DFT results

Formula	Symmetry	Functional	Result
CaLaSi2	Amm2	LDA	density of states within about 0.2 eV of the Fermi level 0.601 states/eV per atom; mean Fermi velocity 3.166 10⁵ m/s
La3AgSiS7	P63	r2SCAN	r2SCAN gap without the coupling 2.26 eV